ScTiSbO6 (space group P-31c, #163), hole transport by HSE06 + SOC -> Seebeck coefficient at 300 K (doping 1e+18 per cm³) 730 μV/K, Seebeck coefficient at 300 K (doping 1e+19 per cm³) 531 μV/K, Seebeck coefficient at 300 K (doping 1e+20 per cm³) 334 μV/K, Seebeck coefficient at 300 K (doping 1e+21 per cm³) 152 μV/K
pyrite-type ZnSe2 (space group Pa-3), holes by HSE06 + SOC -> Seebeck coefficient at 300 K (doping 1e+18 per cm³) 542 μV/K, Seebeck coefficient at 300 K (doping 1e+19 per cm³) 345 μV/K, Seebeck coefficient at 300 K (doping 1e+20 per cm³) 160 μV/K, Seebeck coefficient at 300 K (doping 1e+21 per cm³) 41 μV/K
YHfF7 (space group P2_1, #4), hole transport by HSE06 + SOC (remark: The holes are so heavy that they may hop rather than move in bands, which the calculation assumes) -> Seebeck coefficient at 300 K (doping 1e+18 per cm³) 756 μV/K, Seebeck coefficient at 300 K (doping 1e+19 per cm³) 557 μV/K, Seebeck coefficient at 300 K (doping 1e+20 per cm³) 358 μV/K, Seebeck coefficient at 300 K (doping 1e+21 per cm³) 154 μV/K
K4ZnP2 (space group R-3m, #166), conduction electrons by r2SCAN + SOC -> Seebeck coefficient at 300 K (doping 1e+18 per cm³) -340 μV/K, Seebeck coefficient at 300 K (doping 1e+19 per cm³) -158 μV/K, Seebeck coefficient at 300 K (doping 1e+20 per cm³) -44 μV/K
CaSb2F12 (space group P-1, #2), conduction electrons by r2SCAN + SOC -> Seebeck coefficient at 300 K (doping 1e+18 per cm³) -476 μV/K, Seebeck coefficient at 300 K (doping 1e+19 per cm³) -281 μV/K, Seebeck coefficient at 300 K (doping 1e+20 per cm³) -111 μV/K, Seebeck coefficient at 300 K (doping 1e+21 per cm³) -25 μV/K
CaCu2O4 (space group I4_1/a, #88), conduction electrons by r2SCAN + SOC (remark: The undoped crystal's own electrons and holes change the coefficient by 10 μV/K or more up to 10¹⁹ per cm³ at 900 K, and the second set's often at heavier doping and lower temperature too. Those values hang on the gap, and on giving electrons and holes the same relaxation time. r2SCAN usually makes a gap too narrow) -> Seebeck coefficient at 300 K (doping 1e+18 per cm³) -628 μV/K, Seebeck coefficient at 300 K (doping 1e+19 per cm³) -430 μV/K, Seebeck coefficient at 300 K (doping 1e+20 per cm³) -236 μV/K, Seebeck coefficient at 300 K (doping 1e+21 per cm³) -77 μV/K
Na3P3O6N3H3·H2O (space group C2), holes by r2SCAN + SOC (remark: The holes are so heavy that they may hop rather than move in bands, which the calculation assumes) -> Seebeck coefficient at 300 K (doping 1e+18 per cm³) 739 μV/K, Seebeck coefficient at 300 K (doping 1e+19 per cm³) 540 μV/K, Seebeck coefficient at 300 K (doping 1e+20 per cm³) 341 μV/K, Seebeck coefficient at 300 K (doping 1e+21 per cm³) 130 μV/K
RbAgF3 (space group I4/mcm), electrons by r2SCAN + SOC (remark: The undoped crystal's own electrons and holes change the coefficient by 10 μV/K or more up to 10²¹ per cm³ at 300 K, up to 10²¹ at 600 K and up to 10²¹ at 900 K, and the second set's often at heavier doping and lower temperature too. Those values hang on the overlap, and on giving electrons and holes the same relaxation time. r2SCAN can close a real gap. HSE06 gives these bands no gap) -> Seebeck coefficient at 300 K (doping 1e+18 per cm³) -9 μV/K, Seebeck coefficient at 300 K (doping 1e+19 per cm³) -9 μV/K, Seebeck coefficient at 300 K (doping 1e+20 per cm³) -9 μV/K, Seebeck coefficient at 300 K (doping 1e+21 per cm³) -5 μV/K
MgHg2Se3 (space group Imm2), holes by r2SCAN + SOC (remark: The undoped crystal's own electrons and holes change the coefficient by 10 μV/K or more up to 10¹⁸ per cm³ at 600 K and up to 10¹⁹ at 900 K, and the second set's often at heavier doping and lower temperature too. Those values, of which some even have their sign reversed, hang on the gap, and on giving electrons and holes the same relaxation time. r2SCAN usually makes a gap too narrow. HSE06 gives these bands a gap of 0.88 eV) -> Seebeck coefficient at 300 K (doping 1e+18 per cm³) 481 μV/K, Seebeck coefficient at 300 K (doping 1e+19 per cm³) 292 μV/K, Seebeck coefficient at 300 K (doping 1e+20 per cm³) 143 μV/K, Seebeck coefficient at 300 K (doping 1e+21 per cm³) 54 μV/K
Cd2(SO4)(OH)2 (space group C2/c, #15), hole transport by HSE06 + SOC -> Seebeck coefficient at 300 K (doping 1e+18 per cm³) 616 μV/K, Seebeck coefficient at 300 K (doping 1e+19 per cm³) 419 μV/K, Seebeck coefficient at 300 K (doping 1e+20 per cm³) 229 μV/K, Seebeck coefficient at 300 K (doping 1e+21 per cm³) 85 μV/K
Ag2S3 (space group Fdd2, #43), hole transport by HSE06 + SOC -> Seebeck coefficient at 300 K (doping 1e+18 per cm³) 431 μV/K, Seebeck coefficient at 300 K (doping 1e+19 per cm³) 239 μV/K, Seebeck coefficient at 300 K (doping 1e+20 per cm³) 85 μV/K
Cu2SiSeS2 (space group Imm2, #44), hole transport by r2SCAN + SOC (remark: The undoped crystal's own electrons and holes change the coefficient by 10 μV/K or more up to 10¹⁹ per cm³ at 600 K and up to 10²⁰ at 900 K, and the second set's often at heavier doping and lower temperature too. Those values, of which some even have their sign reversed, hang on the gap, and on giving electrons and holes the same relaxation time. r2SCAN usually makes a gap too narrow. HSE06 gives these bands a gap of 1.26 eV) -> Seebeck coefficient at 300 K (doping 1e+18 per cm³) 578 μV/K, Seebeck coefficient at 300 K (doping 1e+19 per cm³) 380 μV/K, Seebeck coefficient at 300 K (doping 1e+20 per cm³) 183 μV/K, Seebeck coefficient at 300 K (doping 1e+21 per cm³) 33 μV/K
Sr4(CN2)N2 (space group Pnma, #62), hole transport by r2SCAN + SOC (remark: The undoped crystal's own electrons and holes change the coefficient by 10 μV/K or more up to 10¹⁸ per cm³ at 900 K, and the second set's often at heavier doping and lower temperature too. Those values hang on the gap, and on giving electrons and holes the same relaxation time. r2SCAN usually makes a gap too narrow; The holes are so heavy that they may hop rather than move in bands, which the calculation assumes) -> Seebeck coefficient at 300 K (doping 1e+18 per cm³) 708 μV/K, Seebeck coefficient at 300 K (doping 1e+19 per cm³) 510 μV/K, Seebeck coefficient at 300 K (doping 1e+20 per cm³) 311 μV/K, Seebeck coefficient at 300 K (doping 1e+21 per cm³) 108 μV/K
Ca2AgScTe4 (space group P2/m, #10), hole transport by HSE06 + SOC -> Seebeck coefficient at 300 K (doping 1e+18 per cm³) 424 μV/K, Seebeck coefficient at 300 K (doping 1e+19 per cm³) 232 μV/K, Seebeck coefficient at 300 K (doping 1e+20 per cm³) 84 μV/K, Seebeck coefficient at 300 K (doping 1e+21 per cm³) 34 μV/K
Si2Te (space group Cmcm, #63), hole transport by HSE06 + SOC -> Seebeck coefficient at 300 K (doping 1e+19 per cm³) 132 μV/K, Seebeck coefficient at 300 K (doping 1e+20 per cm³) 76 μV/K
La2ScTaO7 (space group Imma, #74), conduction electrons by r2SCAN + SOC -> Seebeck coefficient at 300 K (doping 1e+18 per cm³) -630 μV/K, Seebeck coefficient at 300 K (doping 1e+19 per cm³) -432 μV/K, Seebeck coefficient at 300 K (doping 1e+20 per cm³) -241 μV/K, Seebeck coefficient at 300 K (doping 1e+21 per cm³) -66 μV/K
SrAlH5 (space group Pbcm, #57), conduction electrons by r2SCAN + SOC -> Seebeck coefficient at 300 K (doping 1e+18 per cm³) -466 μV/K, Seebeck coefficient at 300 K (doping 1e+19 per cm³) -272 μV/K, Seebeck coefficient at 300 K (doping 1e+20 per cm³) -103 μV/K
Cu2In2SiS6 (space group Cc), electrons by HSE06 + SOC -> Seebeck coefficient at 300 K (doping 1e+18 per cm³) -315 μV/K, Seebeck coefficient at 300 K (doping 1e+19 per cm³) -138 μV/K, Seebeck coefficient at 300 K (doping 1e+20 per cm³) -38 μV/K
Pb2OF2 (space group P4_2/nmc, #137), conduction electrons by r2SCAN + SOC -> Seebeck coefficient at 300 K (doping 1e+18 per cm³) -429 μV/K, Seebeck coefficient at 300 K (doping 1e+19 per cm³) -238 μV/K, Seebeck coefficient at 300 K (doping 1e+20 per cm³) -85 μV/K, Seebeck coefficient at 300 K (doping 1e+21 per cm³) -21 μV/K
BaBiSe2F (space group P4/nmm, #129), hole transport by r2SCAN + SOC (remark: The undoped crystal's own electrons and holes change the coefficient by 10 μV/K or more up to 10¹⁹ per cm³ at 600 K and up to 10²⁰ at 900 K, and the second set's often at heavier doping and lower temperature too. Those values, of which some even have their sign reversed, hang on the gap, and on giving electrons and holes the same relaxation time. r2SCAN usually makes a gap too narrow. HSE06 gives these bands a gap of 0.54 eV) -> Seebeck coefficient at 300 K (doping 1e+18 per cm³) 542 μV/K, Seebeck coefficient at 300 K (doping 1e+19 per cm³) 347 μV/K, Seebeck coefficient at 300 K (doping 1e+20 per cm³) 158 μV/K, Seebeck coefficient at 300 K (doping 1e+21 per cm³) 64 μV/K
La2Ti2SiO9 (space group C2/m, #12), conduction electrons by HSE06 + SOC -> Seebeck coefficient at 300 K (doping 1e+18 per cm³) -683 μV/K, Seebeck coefficient at 300 K (doping 1e+19 per cm³) -485 μV/K, Seebeck coefficient at 300 K (doping 1e+20 per cm³) -284 μV/K, Seebeck coefficient at 300 K (doping 1e+21 per cm³) -70 μV/K
Ca2ScGaS5 (space group Cmc2_1, #36), conduction electrons by HSE06 + SOC -> Seebeck coefficient at 300 K (doping 1e+18 per cm³) -447 μV/K, Seebeck coefficient at 300 K (doping 1e+19 per cm³) -254 μV/K, Seebeck coefficient at 300 K (doping 1e+20 per cm³) -99 μV/K, Seebeck coefficient at 300 K (doping 1e+21 per cm³) -25 μV/K
La2NSeF (space group C2/m), electrons by r2SCAN + SOC -> Seebeck coefficient at 300 K (doping 1e+18 per cm³) -558 μV/K, Seebeck coefficient at 300 K (doping 1e+19 per cm³) -362 μV/K, Seebeck coefficient at 300 K (doping 1e+20 per cm³) -180 μV/K
Al2WO6 (space group P4_2/mnm, #136), hole transport by HSE06 + SOC -> Seebeck coefficient at 300 K (doping 1e+18 per cm³) 557 μV/K, Seebeck coefficient at 300 K (doping 1e+19 per cm³) 360 μV/K, Seebeck coefficient at 300 K (doping 1e+20 per cm³) 174 μV/K, Seebeck coefficient at 300 K (doping 1e+21 per cm³) 47 μV/K
AuScSnTe3 (space group P21/m), electrons by HSE06 + SOC -> Seebeck coefficient at 300 K (doping 1e+18 per cm³) -478 μV/K, Seebeck coefficient at 300 K (doping 1e+19 per cm³) -285 μV/K, Seebeck coefficient at 300 K (doping 1e+20 per cm³) -131 μV/K, Seebeck coefficient at 300 K (doping 1e+21 per cm³) -52 μV/K
Cu2HgSnSe2S2 (space group Fmm2, #42), conduction electrons by HSE06 + SOC -> Seebeck coefficient at 300 K (doping 1e+18 per cm³) -198 μV/K, Seebeck coefficient at 300 K (doping 1e+19 per cm³) -68 μV/K, Seebeck coefficient at 300 K (doping 1e+20 per cm³) -25 μV/K
SrIrP (space group P2_13, #198), hole transport by r2SCAN + SOC (remark: The undoped crystal's own electrons and holes change the coefficient by 10 μV/K or more up to 10²¹ per cm³ at 300 K, up to 10²¹ at 600 K and up to 10²¹ at 900 K, and the second set's often at heavier doping and lower temperature too. Those values hang on the overlap, and on giving electrons and holes the same relaxation time. r2SCAN can close a real gap. HSE06 gives these bands no gap) -> Seebeck coefficient at 300 K (doping 1e+18 per cm³) 3 μV/K, Seebeck coefficient at 300 K (doping 1e+19 per cm³) 3 μV/K, Seebeck coefficient at 300 K (doping 1e+20 per cm³) 3 μV/K, Seebeck coefficient at 300 K (doping 1e+21 per cm³) 2 μV/K
Y3GaC (space group Pm-3m, #221), conduction electrons by HSE06 + SOC -> Seebeck coefficient at 300 K (doping 1e+18 per cm³) -33 μV/K, Seebeck coefficient at 300 K (doping 1e+19 per cm³) -36 μV/K, Seebeck coefficient at 300 K (doping 1e+20 per cm³) -44 μV/K, Seebeck coefficient at 300 K (doping 1e+21 per cm³) -31 μV/K
Tl2PbZrS4 (space group C2/c, #15), hole transport by r2SCAN + SOC (remark: The undoped crystal's own electrons and holes change the coefficient by 10 μV/K or more up to 10¹⁸ per cm³ at 900 K, and the second set's often at heavier doping and lower temperature too. Those values hang on the gap, and on giving electrons and holes the same relaxation time. r2SCAN usually makes a gap too narrow. HSE06 gives these bands a gap of 1.19 eV) -> Seebeck coefficient at 300 K (doping 1e+18 per cm³) 379 μV/K, Seebeck coefficient at 300 K (doping 1e+19 per cm³) 191 μV/K, Seebeck coefficient at 300 K (doping 1e+20 per cm³) 58 μV/K, Seebeck coefficient at 300 K (doping 1e+21 per cm³) 24 μV/K
BiMg2GaO6 (space group R3, #146), hole transport by r2SCAN + SOC -> Seebeck coefficient at 300 K (doping 1e+18 per cm³) 754 μV/K, Seebeck coefficient at 300 K (doping 1e+19 per cm³) 556 μV/K, Seebeck coefficient at 300 K (doping 1e+20 per cm³) 359 μV/K, Seebeck coefficient at 300 K (doping 1e+21 per cm³) 176 μV/K
CuGaSnSe4 (space group I-4, #82), conduction electrons by HSE06 + SOC -> Seebeck coefficient at 300 K (doping 1e+18 per cm³) -264 μV/K, Seebeck coefficient at 300 K (doping 1e+19 per cm³) -103 μV/K, Seebeck coefficient at 300 K (doping 1e+20 per cm³) -56 μV/K
ZrS2 (space group R-3m), holes by HSE06 + SOC -> Seebeck coefficient at 300 K (doping 1e+18 per cm³) 585 μV/K, Seebeck coefficient at 300 K (doping 1e+19 per cm³) 386 μV/K, Seebeck coefficient at 300 K (doping 1e+20 per cm³) 188 μV/K, Seebeck coefficient at 300 K (doping 1e+21 per cm³) 51 μV/K